| formula | space group | method | optical dielectric constant (real part, 633 nm) | imaginary part of the dielectric function at 633 nm |
|---|---|---|---|---|
| nickel indium silicide (Ni2InSi) | P63/mmc | r2SCAN | -3.2 | 21 |
| Mg-In-Bi compound Mg8InBi6 | R-3 | r²SCAN+rVV10 | 20 | 13 |
| Ba-Sr-Ca-Au compound Ba2SrCaAu | P4/mmm | r2SCAN | -7.4 | 5.5 |
| Sr-Pt-Au compound Sr2Pt3Au4 | Fmmm | r2SCAN | -2.1 | 22 |
| UBN | Cmcm | r2SCAN | 5.0 | 20 |
| Zr-Ta-Nb compound ZrTa2Nb6 | C2/m | r2SCAN | -5.2 | 14 |
| Ir-Pt compound IrPt3 | R-3m | r2SCAN | -26 | 26 |
| V5Si | Cmmm | r2SCAN | 5.2 | 23 |
| Pd8Zn2Si | Immm | r2SCAN | -9.6 | 21 |
| Mg-Zr-Rh compound Mg3ZrRh2 | Amm2 | r2SCAN | 0.42 | 19 |
| V-W-Mo compound VWMo2 | Fm-3m | r2SCAN | -1.1 | 26 |
| magnesium indium selenide (MgIn5Se8) | F-43m | r²SCAN+rVV10 | 6.9 | 0.17 |
| strontium palladium aluminum silicide (Sr2Pd6AlSi) | C2/m | r2SCAN | 0.24 | 17 |
| calcium iridium zinc nitride (Ca2IrZnN) | P4/mmm | r2SCAN | -7.7 | 12 |
| Ti-Nb-Zn compound TiNb2Zn | P4mm | r2SCAN | -3.2 | 25 |
| Y-Hf-In compound YHf2In4 | I4/mmm | r2SCAN | 6.0 | 16 |
| Ca-Sc-Ga compound CaSc5Ga6 | C2/m | r2SCAN | 3.2 | 23 |
| Pd-Pt-Ga compound Pd7Pt2Ga2 | Imm2 | r2SCAN | -11 | 22 |
| Ni-Zn-Al compound Ni2ZnAl | P4/mmm | r2SCAN | -5.0 | 11 |
| Ta4ZnC2As | P-6m2 | r2SCAN | 2.9 | 21 |
| Ba-Ni-Rh compound Ba2Ni2Rh | R-3m | r²SCAN+rVV10 | -0.33 | 12 |
| L12 Zn3Ti | - | r2SCAN | -4.3 | 12 |
| cesium ytterbium aluminum selenide (CsYbAlSe3) | Cmcm | r²SCAN+rVV10 | 4.8 | 1.2 |
| tantalum nickel boride (TaNi4B2) | Cmmm | r2SCAN | -8.8 | 23 |
| La3PdAg2In3 | P-62m | r2SCAN | -0.78 | 21 |
| Sc-Ti-Cu-Ga compound ScTiCu4Ga2 | P4/mmm | r2SCAN | 1.7 | 14 |
| Ti-Ni-Al compound Ti2NiAl | P4/mmm | r2SCAN | 4.8 | 23 |
| yttrium silver indium germanide (Y3AgIn3Ge2) | P-62m | r2SCAN | 4.8 | 23 |
| Y-Ir-Ga compound Y2IrGa2 | C2/m | r2SCAN | 0.98 | 17 |
| full-Heusler Co2MnAs | - | r2SCAN | 18 | 9.1 |
| Ti-Co-Ga compound Ti2Co2Ga | P4/mbm | r2SCAN | 6.2 | 28 |
| Sr-Pd-Cu-Zn compound SrPdCuZn | R3m | r2SCAN | -6.3 | 4.9 |